GGA-PBEsol gives tetragonal SnPt₇Sb₂ (I4/mmm) a unit cell volume of 357.1 Å³, a number of formula units Z of 2 and a volume per atom of 17.85 Å³.
r²SCAN predicts that orthorhombic Co₄Nb₃Ge₄ (Immm) has a volume of the conventional unit cell of 302.5 Å³ and a number of atoms in the cell of 22.
r²SCAN predicts that orthorhombic Pb₃F₅I (Cmc2₁) has a unit-cell volume (36 atoms) of 730.2 Å³ and a volume per atom of 20.28 Å³.
r²SCAN gives orthorhombic GaMn₃As₂ (Cmcm) a unit cell volume of 396.7 Å³ and a number of atoms in the cell of 24.
HSE06+D3 predicts that monoclinic W₃SeS₄Te (Cm) has a cell volume V of 355.5 Å³ and a number of formula units Z of 2.
r2SCAN+rVV10 predicts that tetragonal Sn₃MgCa₄ (I4/mcm) has a volume of the unit cell (32 atoms) of 901.4 Å³.
r²SCAN gives tetragonal SnGeSi₁₄ (P4̄2m) a cell volume (16 atoms) of 337.1 Å³.
revPBE predicts that hexagonal MoMg₂N₂I (P6̄m2) has a unit-cell volume (6 atoms) of 96.85 Å³.
GGA-PBEsol predicts that orthorhombic SiGe (Imm2) has a cell volume V of 342.6 Å³ and a number of formula units Z of 8.
GGA-PBEsol predicts that trigonal Be₂CdMgTe₄ (P3m1) has a volume of the unit cell of 220.8 Å³ and a number of formula units Z of 1.
PW91 gives cubic Sn₂Ir (Fm3̄m) a unit cell volume of 269.8 Å³ and a number of formula units Z of 4.
GGA-PBEsol gives Mo4W5 (P-3m1) a cell volume V of 139.7 Å³ and a number of formula units Z of 1.
EAM (force field) predicts that monoclinic Ni₃PdCo₂ (P2/m) has a unit-cell volume of 70.54 Å³ and a number of atoms in the cell of 6.
PET-MAD-S 1.6 (machine-learned potential) predicts that Cd3MgS2Te2 (Pmm2) has a unit cell volume of 234.9 Å³ and a number of formula units Z of 1.
PET-OMat-S (machine-learned potential) predicts that hcp Ag (P6₃/mmc) has a unit cell volume (2 atoms) of 35.70 Å³.
r²SCAN predicts that Zr4AsN3 (P63/mmc) has a unit cell volume (16 atoms) of 221.8 Å³.
r2SCAN+rVV10 predicts that K2AcNpTe4 (P2/m) has a unit cell volume of 310.6 Å³ and a number of formula units Z of 1.
PET-MAD-S 1.6 (machine-learned potential) gives tetragonal Cu₃Pd₂ (I4/mmm) a unit cell volume (Z = 2) of 129.0 Å³ and a volume per atom of 12.90 Å³.
HSE06+D3 predicts that SrAl2Bi2 (R-3m) has a cell volume V (hexagonal axes, Z = 3) of 454.2 Å³.
r²SCAN predicts that monoclinic CsAcC₂O₆ (C2/c) has a cell volume (Z = 4) of 634.0 Å³.
MACE-MPA-0 (machine-learned potential) predicts that orthorhombic Ti₂N₂O (Cmc2₁) has a cell volume (Z = 4) of 337.0 Å³.
GGA-PBEsol predicts that tetragonal MoHf₂B₂ (P4/mbm) has a conventional cell volume (10 atoms) of 130.4 Å³.
HISS+SOC predicts that B4PAs2Sb (R3m) has a volume of the conventional unit cell (hexagonal axes) of 334.6 Å³ and a number of formula units Z of 3.
r²SCAN predicts that Ac2AlP3 (Pnma) has a unit-cell volume of 619.0 Å³, a number of atoms in the cell of 24 and a volume per atom of 25.79 Å³.